## sinoite (N2OSi2), Al atom occupying a Si lattice site paired with a N-on-O antisite defect
DFT (r2SCAN) results
lowest calculated energy vs. the NN pair (charge -2, separation 3.34 Å): -1.00 eV
lowest calculated energy vs. the NN pair (charge -2, separation 3.69 Å): -1.05 eV
lowest calculated energy vs. the NN pair (charge -2, separation 3.76 Å): -1.06 eV
lowest calculated energy vs. the NN pair (charge -2, separation 4.0 Å): -1.07 eV

## bixbyite In2O3 [Ia-3], C on O's site next to a vacancy of O
DFT (r2SCAN) results
lowest calculated energy vs. the NN pair (charge 0, separation 4.13 Å): 1.15 eV
lowest calculated energy vs. the NN pair (charge 0, separation 4.33 Å): 1.14 eV
lowest calculated energy vs. the NN pair (charge 0, separation 4.37 Å): 1.40 eV
lowest calculated energy vs. the NN pair (charge 0, separation 4.5 Å): 1.26 eV
lowest calculated energy vs. the NN pair (charge 0, separation 4.54 Å): 1.49 eV
lowest calculated energy vs. the NN pair (charge 0, separation 4.64 Å): 1.52 eV